RbTmS₂(10-14)/ZnF₂(101) junction, coincidence cell 2 by r²SCAN+rVV10 with HSE06 band edges (remark: 4f levels left out) => valence offset (film less substrate) 3.89 eV, conduction offset (film less substrate) 0.920 eV
Pm-3m Rb3AuO(110) on F-43m CdTe(110) by r²SCAN+rVV10 with HSE06 band edges => valence offset (film less substrate) 1.21 eV, conduction offset (film less substrate) 0.89 eV
P(010)/RbErO₂(0001) junction by r²SCAN+rVV10 with HSE06 band edges (remark: 4f levels left out) => valence offset (film less substrate) 0.23 eV, conduction offset (film less substrate) -4.47 eV
Sr₂TiO₄(001)/Na₂S(111) junction by r²SCAN+rVV10 with HSE06 band edges => valence offset (film less substrate) 0.00 eV, conduction offset (film less substrate) -0.05 eV
CuAlTe₂(103)/CuGaTe₂(103) junction, coincidence cell 2 by r²SCAN+rVV10 with HSE06 band edges (remark: not checked against measurements) => valence offset (film less substrate) -0.28 eV, conduction offset (film less substrate) 0.63 eV
orthorhombic CaSnO₃(100)/Na₂O(110) junction by r²SCAN+rVV10 with HSE06 band edges => valence offset (film less substrate) -0.93 eV, conduction offset (film less substrate) -0.32 eV
Al₆Ge₅(10-11)/Mg₃P₂O₈(011) junction by r²SCAN+rVV10 with HSE06 band edges => valence offset (film less substrate) 4.31 eV, conduction offset (film less substrate) -2.13 eV
ZnAl₂O₄(111)/MgMoN₂(0001) junction by r²SCAN+rVV10 with HSE06 band edges => valence offset (film less substrate) -4.29 eV, conduction offset (film less substrate) 0.47 eV
B(10-11)/Ca₂Ge(100) junction by r²SCAN+rVV10 with HSE06 band edges => valence offset (film less substrate) -0.77 eV, conduction offset (film less substrate) 0.58 eV
LiCl(100)/AlGa₃N₄(010) [wurtzite (11-20)] junction by r²SCAN+rVV10 with HSE06 band edges => valence offset (film less substrate) -1.66 eV, conduction offset (film less substrate) 2.51 eV
MgTiO₃(01-12)/Bi₂MoO₆(120) junction by r²SCAN+rVV10 with HSE06 band edges => valence offset (film less substrate) -0.46 eV, conduction offset (film less substrate) 1.76 eV
CaCO₃(10-14)/SnS₂(0001) junction by r²SCAN+rVV10 with HSE06 band edges => valence offset (film less substrate) 0.157 eV, conduction offset (film less substrate) 5.01 eV